Calculated properties

r²SCAN predicts that cubic intermetallic ScPt₇ in Fm3̄m has a unit cell volume of 498.8 Å³, a number of atoms in the cell of 32 and a volume per atom of 15.59 Å³.

r2SCAN+rVV10 predicts that CdPbSbP in Cc has a unit-cell volume (Z = 4) of 495.8 Å³.

LDA predicts that tetragonal intermetallic Pt₂NiAl₃ in P4̄m2 has a volume of the unit cell of 95.71 Å³, a number of atoms in the cell of 6 and a volume per atom of 15.95 Å³.

r²SCAN predicts that rhombohedral InBNSb in R3m has a cell volume V (hexagonal axes, 12 atoms) of 207.9 Å³.

TM predicts that Hf2TiTe3H6 in Cm has a unit cell volume of 309.8 Å³ and a number of formula units Z of 2.

SevenNet-l3i5 (machine-learned potential) predicts that Pt2AgAuGa4 in Pm has a unit cell volume (Z = 1) of 141.5 Å³.

WC gives tetragonal ordered Ba₀.₅Sr₀.₅ in I4₁/amd a conventional cell volume (16 atoms) of 823.2 Å³.

r²SCAN gives rhombohedral Li₂Zn₂PSb in R3m a unit cell volume (hexagonal axes) of 330.2 Å³ and a number of formula units Z of 3.